DFT results

| crystal | space group | case | method | remark | result |
|---|---|---|---|---|---|
| zincblende GaAs | - | Ni$_\text{Ga}$, Δμ at the growth limit of lowest defect ΔH$_f$ | r²SCAN with HSE06 band edges | - | formation energy with Fermi level at valence band top (charge +1) 1.43 eV; formation energy with Fermi level at valence band top (charge 0) 1.40 eV; formation energy with Fermi level at valence band top (charge -1) 1.78 eV; formation energy with Fermi level at valence band top (charge -2) 3.00 eV; formation energy with Fermi level at valence band top (charge -3) 4.83 eV |
| tetragonal double perovskite Sr$_2$GaSbO$_6$ | - | Sb$_\text{Ga}$, Δμ at the growth limit of lowest defect ΔH$_f$ | r²SCAN with HSE06 band edges | further charges may be stable | formation energy with Fermi level at valence band top (charge +2) -4.62 eV; formation energy with Fermi level at valence band top (charge +1) -1.45 eV; formation energy with Fermi level at valence band top (charge 0) 1.78 eV |
| Cu3VTe3S | R3m | Mg on Cu's site, in the growth that favours it most | r²SCAN with HSE06 band edges | further charges may be stable | formation energy with Fermi level at valence band top (charge +1) 1.30 eV; formation energy with Fermi level at valence band top (charge 0) 1.59 eV |
| BiCuW2O8 | P-1 | Sn on Bi's site, in the growth that favours it most | r²SCAN with HSE06 band edges | - | formation energy with Fermi level at valence band top (charge -1) 2.32 eV |
| Ca5Bi3F | I4/mcm | Bi vacancy, site 8h at 0.34 0.84 0, in the growth that favours it most | r²SCAN+rVV10 with HSE06 band edges | further charges may be stable | formation energy with Fermi level at valence band top (charge +3) 1.24 eV; formation energy with Fermi level at valence band top (charge +2) 0.71 eV; formation energy with Fermi level at valence band top (charge +1) 0.76 eV; formation energy with Fermi level at valence band top (charge 0) 1.18 eV |
| IrSbP | P2$_1$/c, No. 14 | S$_\text{P}$, Δμ at the growth limit of lowest defect ΔH$_f$ | r²SCAN with HSE06 band edges | further charges may be stable | formation energy with Fermi level at valence band top (charge +1) 0.08 eV; formation energy with Fermi level at valence band top (charge 0) 1.11 eV; formation energy with Fermi level at valence band top (charge -1) 2.13 eV |
| Li$_2$PdO$_2$ | Immm, No. 71 | V$_\text{Li}$, Δμ at the growth limit of lowest defect ΔH$_f$ | r²SCAN with HSE06 band edges | further charges may be stable | formation energy with Fermi level at valence band top (charge 0) 1.35 eV; formation energy with Fermi level at valence band top (charge -1) 2.17 eV |
| β-Ga$_2$Se$_3$ | - | N$_\text{Se}$, Wyckoff site 4a, (x, y, z) = (0.16, 0.08, 0.38), atomic chemical potentials minimizing the defect formation energy | r²SCAN with HSE06 band edges | further charges may be stable | formation energy with Fermi level at valence band top (charge 0) 2.55 eV; formation energy with Fermi level at valence band top (charge -1) 2.84 eV |
| LaCuOSe | P4/nmm | Tb on La's site, in the growth that favours it most | r²SCAN with HSE06 band edges | - | formation energy with Fermi level at valence band top (charge 0) 0.16 eV |
| orthorhombic LaYO$_3$ | - | La$_\text{i}$, Δμ at the growth limit of lowest defect ΔH$_f$ | r²SCAN with HSE06 band edges | - | formation energy with Fermi level at valence band top (charge 0) 5.99 eV; formation energy with Fermi level at valence band top (charge -1) 10.60 eV; formation energy with Fermi level at valence band top (charge -2) 16.06 eV; formation energy with Fermi level at valence band top (charge -3) 20.86 eV |
| MgZnSe2 | P-4m2 | Se on Zn's site, in the growth that favours it most | r²SCAN+rVV10 with HSE06 band edges | - | formation energy with Fermi level at valence band top (charge +2) 0.57 eV; formation energy with Fermi level at valence band top (charge +1) 0.92 eV; formation energy with Fermi level at valence band top (charge 0) 1.71 eV; formation energy with Fermi level at valence band top (charge -1) 3.62 eV; formation energy with Fermi level at valence band top (charge -2) 5.52 eV |
| Bi$_{12}$GeO$_{20}$ | I23, No. 197 | Pb$_\text{Bi}$, Δμ at the growth limit of lowest defect ΔH$_f$ | r²SCAN with HSE06 band edges | further charges may be stable | formation energy with Fermi level at valence band top (charge 0) 1.18 eV; formation energy with Fermi level at valence band top (charge -1) 2.07 eV |
| BaHfN$_2$ | P4/nmm, No. 129 | Hf$_\text{i}$, Δμ at the growth limit of lowest defect ΔH$_f$ | r²SCAN with HSE06 band edges | further charges may be stable | formation energy with Fermi level at valence band top (charge +4) -3.64 eV; formation energy with Fermi level at valence band top (charge +1) 3.04 eV; formation energy with Fermi level at valence band top (charge 0) 5.32 eV |
| MgSb$_2$O$_4$ | P4$_2$/mbc, No. 135 | H$_\text{i}$, Δμ at the growth limit of lowest defect ΔH$_f$ | r²SCAN with HSE06 band edges | - | formation energy with Fermi level at valence band top (charge +1) -0.97 eV; formation energy with Fermi level at valence band top (charge 0) 1.93 eV; formation energy with Fermi level at valence band top (charge -1) 4.41 eV |
| ZnBeTe$_2$ | Pmn2$_1$, No. 31 | Zn$_\text{Te}$, Wyckoff site 2a, (x, y, z) = (0, 0.86, 0.23), atomic chemical potentials minimizing the defect formation energy | r²SCAN+rVV10 with HSE06 band edges | - | formation energy with Fermi level at valence band top (charge +2) 2.04 eV; formation energy with Fermi level at valence band top (charge +1) 2.38 eV; formation energy with Fermi level at valence band top (charge 0) 3.18 eV; formation energy with Fermi level at valence band top (charge -1) 4.52 eV; formation energy with Fermi level at valence band top (charge -2) 6.30 eV; formation energy with Fermi level at valence band top (charge -3) 9.09 eV |
| wurtzite GaN | - | Ca$_\text{Ga}$, Δμ at the growth limit of lowest defect ΔH$_f$ | r²SCAN with HSE06 band edges | further charges may be stable | formation energy with Fermi level at valence band top (charge 0) 3.21 eV; formation energy with Fermi level at valence band top (charge -1) 3.95 eV |